Task: estimate the DFT (r2SCAN) result for the (01-12) surface of ScInF6 [R-3] (ending in half a plane of F over 2 F and ScIn, from the bulk band edges).
Answer: surface electron affinity (EA) 4.18 eV